GaC$_{4}$N$_{2}$H$_{4}$Cl$_{3}$ in C2/c, #15 | r2SCAN+rVV10 | C$_{V}$ at 50 K: 52 J/(mol K) | C$_{V}$ at 100 K: 95 J/(mol K) | C$_{V}$ at 200 K: 143 J/(mol K) | C$_{V}$ at 298 K: 176 J/(mol K) | C$_{V}$ at 600 K: 248 J/(mol K) | C$_{V}$ at 1000 K: 291 J/(mol K)
ordered ZrSe$_{0.5}$S$_{1.5}$ in C2/m, #12 | r2SCAN+rVV10 | C$_{V}$ at 50 K: 17.1 J/(mol K) | C$_{V}$ at 100 K: 40.2 J/(mol K) | C$_{V}$ at 200 K: 61.8 J/(mol K) | C$_{V}$ at 298 K: 68.4 J/(mol K) | C$_{V}$ at 600 K: 73.2 J/(mol K) | C$_{V}$ at 1000 K: 74.1 J/(mol K)
tungstenite (WS$_{2}$) in P6$_{3}$/mmc, #194 | r2SCAN+rVV10 | C$_{V}$ at 50 K: 9.6 J/(mol K) | C$_{V}$ at 100 K: 26.4 J/(mol K) | C$_{V}$ at 200 K: 52.2 J/(mol K) | C$_{V}$ at 298 K: 63.0 J/(mol K) | C$_{V}$ at 600 K: 71.7 J/(mol K) | C$_{V}$ at 1000 K: 73.5 J/(mol K) [observed: heat capacity = 63.5 J/(mol K) (C7, 298.15 K)]
BaTm$_{2}$S$_{4}$ in Pnma, #62 | r2SCAN+rVV10 | C$_{V}$ at 50 K: 49.7 J/(mol K) | C$_{V}$ at 100 K: 105.0 J/(mol K) | C$_{V}$ at 200 K: 149.8 J/(mol K) | C$_{V}$ at 298 K: 162.4 J/(mol K) | C$_{V}$ at 600 K: 171.5 J/(mol K) | C$_{V}$ at 1000 K: 173.6 J/(mol K)
BaNiCr$_{2}$O$_{8}$ in R-3, #148 | r2SCAN+U | C$_{V}$ at 50 K: 44 J/(mol K) | C$_{V}$ at 100 K: 106 J/(mol K) | C$_{V}$ at 200 K: 179 J/(mol K) | C$_{V}$ at 298 K: 218 J/(mol K) | C$_{V}$ at 600 K: 270 J/(mol K) | C$_{V}$ at 1000 K: 287 J/(mol K)
V$_{2}$Cu$_{3}$Sb$_{4}$ in P6$_{3}$/mmc, #194 | r²SCAN | C$_{V}$ at 50 K: 88.2 J/(mol K) | C$_{V}$ at 100 K: 157.5 J/(mol K) | C$_{V}$ at 200 K: 201.6 J/(mol K) | C$_{V}$ at 298 K: 213.3 J/(mol K) | C$_{V}$ at 600 K: 221.4 J/(mol K) | C$_{V}$ at 1000 K: 223.2 J/(mol K)
ZrAs$_{2}$O$_{7}$ in C2/c, #15 | r²SCAN | C$_{V}$ at 50 K: 32 J/(mol K) | C$_{V}$ at 100 K: 79 J/(mol K) | C$_{V}$ at 200 K: 143 J/(mol K) | C$_{V}$ at 298 K: 178 J/(mol K) | C$_{V}$ at 600 K: 224 J/(mol K) | C$_{V}$ at 1000 K: 239 J/(mol K)
Zr$_{4}$CuP in P4/mcc, #124 | r²SCAN | C$_{V}$ at 50 K: 37.8 J/(mol K) | C$_{V}$ at 100 K: 94.2 J/(mol K) | C$_{V}$ at 200 K: 130.8 J/(mol K) | C$_{V}$ at 298 K: 140.4 J/(mol K) | C$_{V}$ at 600 K: 147.6 J/(mol K) | C$_{V}$ at 1000 K: 148.8 J/(mol K)
PdIrF$_{6}$ in R-3, #148 | r²SCAN | C$_{V}$ at 50 K: 37.6 J/(mol K) | C$_{V}$ at 100 K: 84.8 J/(mol K) | C$_{V}$ at 200 K: 140.8 J/(mol K) | C$_{V}$ at 298 K: 166.4 J/(mol K) | C$_{V}$ at 600 K: 189.6 J/(mol K) | C$_{V}$ at 1000 K: 196.0 J/(mol K)
Cu$_{3}$In$_{2}$(PO$_{4}$)$_{4}$ in P2$_{1}$/c, #14 | r²SCAN | C$_{V}$ at 50 K: 65 J/(mol K) | C$_{V}$ at 100 K: 178 J/(mol K) | C$_{V}$ at 200 K: 328 J/(mol K) | C$_{V}$ at 298 K: 418 J/(mol K) | C$_{V}$ at 600 K: 545 J/(mol K) | C$_{V}$ at 1000 K: 590 J/(mol K)
Ru$_{2}$O$_{3}$F$_{3}$ in R-3, #148 | r²SCAN | C$_{V}$ at 50 K: 19.2 J/(mol K) | C$_{V}$ at 100 K: 63.2 J/(mol K) | C$_{V}$ at 200 K: 125.6 J/(mol K) | C$_{V}$ at 298 K: 156.0 J/(mol K) | C$_{V}$ at 600 K: 185.6 J/(mol K) | C$_{V}$ at 1000 K: 194.4 J/(mol K)
Al$_{2}$TiCl$_{8}$ in C2/c, #15 | r2SCAN+U+rVV10 | C$_{V}$ at 50 K: 86 J/(mol K) | C$_{V}$ at 100 K: 155 J/(mol K) | C$_{V}$ at 200 K: 219 J/(mol K) | C$_{V}$ at 298 K: 244 J/(mol K) | C$_{V}$ at 600 K: 266 J/(mol K) | C$_{V}$ at 1000 K: 272 J/(mol K)
ordered Ge$_{0.75}$Si$_{0.25}$O$_{2}$ in P3$_{2}$21, #154 | r²SCAN | C$_{V}$ at 50 K: 8.4 J/(mol K) | C$_{V}$ at 100 K: 21.3 J/(mol K) | C$_{V}$ at 200 K: 39.0 J/(mol K) | C$_{V}$ at 298 K: 50.1 J/(mol K) | C$_{V}$ at 600 K: 65.4 J/(mol K) | C$_{V}$ at 1000 K: 71.1 J/(mol K)
MnCo5Ga4 in P4/mmm | r²SCAN | C$_{V}$ at 50 K: 39 J/(mol K) | C$_{V}$ at 100 K: 132 J/(mol K) | C$_{V}$ at 200 K: 208 J/(mol K) | C$_{V}$ at 298 K: 230 J/(mol K) | C$_{V}$ at 600 K: 244 J/(mol K) | C$_{V}$ at 1000 K: 248 J/(mol K)
SrCaCrF$_{7}$ in Pnma, #62 | r2SCAN+U | C$_{V}$ at 50 K: 41 J/(mol K) | C$_{V}$ at 100 K: 105 J/(mol K) | C$_{V}$ at 200 K: 180 J/(mol K) | C$_{V}$ at 298 K: 211 J/(mol K) | C$_{V}$ at 600 K: 239 J/(mol K) | C$_{V}$ at 1000 K: 245 J/(mol K)
KHoMo$_{2}$O$_{8}$ in Pbcn, #60 | r²SCAN | C$_{V}$ at 50 K: 53 J/(mol K) | C$_{V}$ at 100 K: 116 J/(mol K) | C$_{V}$ at 200 K: 188 J/(mol K) | C$_{V}$ at 298 K: 227 J/(mol K) | C$_{V}$ at 600 K: 274 J/(mol K) | C$_{V}$ at 1000 K: 289 J/(mol K)
PtSi$_{3}$P$_{2}$ in P1, #1 | r²SCAN | C$_{V}$ at 50 K: 15.6 J/(mol K) | C$_{V}$ at 100 K: 48.6 J/(mol K) | C$_{V}$ at 200 K: 99.0 J/(mol K) | C$_{V}$ at 298 K: 121.8 J/(mol K) | C$_{V}$ at 600 K: 141.6 J/(mol K) | C$_{V}$ at 1000 K: 147.0 J/(mol K)
Rb$_{2}$CuCr$_{4}$O$_{14}$·2H$_{2}$O in P-1, #2 | r²SCAN | C$_{V}$ at 50 K: 135 J/(mol K) | C$_{V}$ at 100 K: 240 J/(mol K) | C$_{V}$ at 200 K: 370 J/(mol K) | C$_{V}$ at 298 K: 448 J/(mol K) | C$_{V}$ at 600 K: 564 J/(mol K) | C$_{V}$ at 1000 K: 613 J/(mol K)
As2Se3 in C2/m | r2SCAN+rVV10 | C$_{V}$ at 50 K: 49.5 J/(mol K) | C$_{V}$ at 100 K: 90.5 J/(mol K) | C$_{V}$ at 200 K: 114.0 J/(mol K) | C$_{V}$ at 298 K: 119.5 J/(mol K) | C$_{V}$ at 600 K: 123.5 J/(mol K) | C$_{V}$ at 1000 K: 124.5 J/(mol K) [observed: As2Se3 (phase not stated): heat capacity = 121.6 J/(mol K) (298 K)]
ludwigite-type Ni$_{5}$SnO$_{4}$(BO$_{3}$)$_{2}$ in Pnma, #62 | r2SCAN+U | C$_{V}$ at 50 K: 29 J/(mol K) | C$_{V}$ at 100 K: 110 J/(mol K) | C$_{V}$ at 200 K: 239 J/(mol K) | C$_{V}$ at 298 K: 311 J/(mol K) | C$_{V}$ at 600 K: 398 J/(mol K) | C$_{V}$ at 1000 K: 428 J/(mol K)
Ba2PN3 in P-1 | r²SCAN | C$_{V}$ at 50 K: 34.2 J/(mol K) | C$_{V}$ at 100 K: 62.4 J/(mol K) | C$_{V}$ at 200 K: 93.0 J/(mol K) | C$_{V}$ at 298 K: 112.2 J/(mol K) | C$_{V}$ at 600 K: 136.2 J/(mol K) | C$_{V}$ at 1000 K: 144.6 J/(mol K)
MgCd$_{2}$Se$_{2}$S in Cmc2$_{1}$, #36 | r2SCAN+rVV10 | C$_{V}$ at 50 K: 53.4 J/(mol K) | C$_{V}$ at 100 K: 95.4 J/(mol K) | C$_{V}$ at 200 K: 129.6 J/(mol K) | C$_{V}$ at 298 K: 139.8 J/(mol K) | C$_{V}$ at 600 K: 147.0 J/(mol K) | C$_{V}$ at 1000 K: 148.8 J/(mol K)
PtCu3 in Pm-3m | r²SCAN | C$_{V}$ at 50 K: 29.2 J/(mol K) | C$_{V}$ at 100 K: 66.0 J/(mol K) | C$_{V}$ at 200 K: 89.2 J/(mol K) | C$_{V}$ at 298 K: 94.8 J/(mol K) | C$_{V}$ at 600 K: 98.4 J/(mol K) | C$_{V}$ at 1000 K: 99.2 J/(mol K)
alpha-Cs$_{2}$MoO$_{4}$ | r²SCAN | C$_{V}$ at 50 K: 72.8 J/(mol K) | C$_{V}$ at 100 K: 100.8 J/(mol K) | C$_{V}$ at 200 K: 127.4 J/(mol K) | C$_{V}$ at 298 K: 142.1 J/(mol K) | C$_{V}$ at 600 K: 162.4 J/(mol K) | C$_{V}$ at 1000 K: 170.1 J/(mol K)
SiC2N6H12F6 in C2/m | r2SCAN+rVV10 | C$_{V}$ at 50 K: 62 J/(mol K) | C$_{V}$ at 100 K: 130 J/(mol K) | C$_{V}$ at 200 K: 235 J/(mol K) | C$_{V}$ at 298 K: 313 J/(mol K) | C$_{V}$ at 600 K: 448 J/(mol K) | C$_{V}$ at 1000 K: 532 J/(mol K)
BaHf(BO$_{3}$)$_{2}$ in R-3c, #167 | r²SCAN | C$_{V}$ at 50 K: 39 J/(mol K) | C$_{V}$ at 100 K: 80 J/(mol K) | C$_{V}$ at 200 K: 132 J/(mol K) | C$_{V}$ at 298 K: 163 J/(mol K) | C$_{V}$ at 600 K: 213 J/(mol K) | C$_{V}$ at 1000 K: 234 J/(mol K)
Na$_{2}$RuO$_{3}$ in C2/c, #15 | r²SCAN | C$_{V}$ at 50 K: 11.4 J/(mol K) | C$_{V}$ at 100 K: 43.8 J/(mol K) | C$_{V}$ at 200 K: 94.2 J/(mol K) | C$_{V}$ at 298 K: 118.8 J/(mol K) | C$_{V}$ at 600 K: 141.0 J/(mol K) | C$_{V}$ at 1000 K: 146.4 J/(mol K)
Al$_{2}$SiTe in I-42d, #122 | r2SCAN+rVV10 | C$_{V}$ at 50 K: 23.6 J/(mol K) | C$_{V}$ at 100 K: 48.8 J/(mol K) | C$_{V}$ at 200 K: 76.8 J/(mol K) | C$_{V}$ at 298 K: 87.6 J/(mol K) | C$_{V}$ at 600 K: 96.4 J/(mol K) | C$_{V}$ at 1000 K: 98.4 J/(mol K)
MnOF$_{2}$ in P2$_{1}$/c, #14 | r2SCAN+U | C$_{V}$ at 50 K: 19.2 J/(mol K) | C$_{V}$ at 100 K: 46.0 J/(mol K) | C$_{V}$ at 200 K: 74.0 J/(mol K) | C$_{V}$ at 298 K: 84.8 J/(mol K) | C$_{V}$ at 600 K: 94.4 J/(mol K) | C$_{V}$ at 1000 K: 97.6 J/(mol K)
rubidium lanthanum cerium selenide Rb₄La₃CeSe₈ in R3̄m, no. 166 | r2SCAN+rVV10 | C$_{V}$ at 50 K: 200 J/(mol K) | C$_{V}$ at 100 K: 325 J/(mol K) | C$_{V}$ at 200 K: 378 J/(mol K) | C$_{V}$ at 298 K: 389 J/(mol K) | C$_{V}$ at 600 K: 397 J/(mol K) | C$_{V}$ at 1000 K: 398 J/(mol K)
ordered CoGa$_{0.75}$Al$_{0.25}$ in P4/mmm, #123 | r²SCAN | C$_{V}$ at 50 K: 6.8 J/(mol K) | C$_{V}$ at 100 K: 24.4 J/(mol K) | C$_{V}$ at 200 K: 40.4 J/(mol K) | C$_{V}$ at 298 K: 45.2 J/(mol K) | C$_{V}$ at 600 K: 48.6 J/(mol K) | C$_{V}$ at 1000 K: 49.4 J/(mol K)
V$_{3}$CP in Cmcm, #63 | r²SCAN | C$_{V}$ at 50 K: 8.5 J/(mol K) | C$_{V}$ at 100 K: 38.0 J/(mol K) | C$_{V}$ at 200 K: 79.0 J/(mol K) | C$_{V}$ at 298 K: 98.0 J/(mol K) | C$_{V}$ at 600 K: 116.5 J/(mol K) | C$_{V}$ at 1000 K: 121.5 J/(mol K)